Computed values

With DFT (r2SCAN), we obtain for MnS (manganese sulfide) in #194 a magnetic moment of 0.00 μB/formula unit.
With HSEsol, we obtain for chalcopyrite ZnSiAs2 a total spin moment of 0.00 μB per formula unit.
Calculations on La3Co3Sb (lanthanum cobalt antimonide) in #11 with DFT (r2SCAN) yield a magnetic moment of 0.00 μB/formula unit.
With r2SCAN+rVV10, we obtain for Li3AlCl6 in R3 a net magnetic moment per f.u. of 0.00 μ_B.
Calculations on Cs2VBr4I2 in #139 with DFT (PBEsol) (remark: doubtful: the cells may be in different spin or electronic states, so their differences needn't come from the stated change) yield a net moment of 1.00 μB/formula unit.
With DFT-LDA, we obtain for WReS2Se2 in P-6m2 a net magnetic moment per f.u. of 0.00 μ_B.
With MS2, we obtain for OsFe2NiB4 in Pm (remark: another spin order may be lower) a total magnetic moment per formula unit of 2.91 μB.
With r2SCAN+rVV10, we obtain for Y2Se (yttrium selenide) in #164 a net magnetic moment of 0.00 μB/formula unit.